Simulation summary

| Crystal | Space group | Case | Method | E_vac − E_CBM [eV] |
|---|---|---|---|---|
| Rb2TiCl4Br2 | I4/mmm | (101) surface, 11.7 Å film | HSE06 | 4.03 |
| rhombohedral CuAu3Te2 | R-3m, No. 166 | (0001) surface plane, terminated by half a layer of Cu, with Te beneath, from the bulk band edges | HSE06 | 3.85 |
| CuAu-ordered GaAlN2 | P-4m2 | (001) surface, ending in half a plane of Ga over N, from the bulk band edges | HSE06 | 0.95 |
| tetragonal Al2CS | I-42d, No. 122 | (110) surface plane, Al-terminated, with CS beneath, from the bulk band edges | r2SCAN | 3.88 |
| monoclinic Cd3ZnSe3Te | Cm, No. 8 | (010) surface plane, 10.7 Å film | PBEsol | 4.18 |
| wurtz-stannite AgCd2GaSe4 | - | (010) surface plane, Se-terminated, with Ag beneath, from the bulk band edges | HSE06 | 4.83 |
| cubic Cd3ZnTe4 | P-43m, No. 215 | (110) surface plane, Te-terminated, with 2 Cd beneath, from the bulk band edges | HSE06 | 3.99 |
| Mg5SSe4 | Immm | (010) surface, 8.1 Å film | rVV10 | 3.59 |
| orthorhombic Cd3S2Te | Fdd2, No. 43 | (010) surface plane, 19.2 Å film | HSE06 | 4.22 |
| monoclinic Li2CuO2 | C2/m, No. 12 | (20-1) surface plane, Li-terminated, with O beneath, from the bulk band edges | HSE06 | 0.58 |
| monoclinic Na3Mn2SbO6 | C2/m, No. 12 | (10-1) surface plane, O-terminated, with Na3Mn2SbO4 beneath, from the bulk band edges | HSE06 | 1.86 |
| tetragonal Sr3Zr2O7 | I4/mmm, No. 139 | (100) surface plane, Sr3Zr2O7-terminated, with Sr3Zr2O7 beneath, from the bulk band edges | r2SCAN | 0.80 |
| orthorhombic OsBr4 | Pbca, No. 61 | (011) surface plane, Br-terminated, with Br, OsBr3 and OsBr3 beneath, from the bulk band edges | HSE06 | 5.74 |
| rhombohedral Ba3ZnO4 | R-3c, No. 167 | (10-11) surface plane, terminated by half a layer of O, with Ba beneath, from the bulk band edges | r2SCAN | 1.49 |
| orthorhombic BaTa2O6 | Pmma, No. 51 | (001) surface plane, terminated by half a layer of O, with O beneath, from the bulk band edges | HSE06 | 3.66 |
| triclinic C2H12F6N2O6P2U2 | P-1, No. 2 | (-111) surface plane, H-terminated, with HF beneath, from the bulk band edges | r²SCAN+rVV10 | 3.80 |